Computed values

PET-MAD corrected by r2SCAN, by thermodynamic integration run on AcPaO4 (R-3m) finished: T_m = 2301 K, heat of fusion by a potential corrected by DFT = 123.0 kJ/mol, ΔV_fus/V (interatomic potential with DFT correction) = 10.1 %